Ba₂InSi in Amm2, No. 38 was studied in DFT (r2SCAN), where its net moment per formula unit equals 0.54 μB.

Within r²SCAN+rVV10, CuHg₂BSe₄ in I4̄, No. 82 is found to have a net moment per formula unit of 0.00 μB.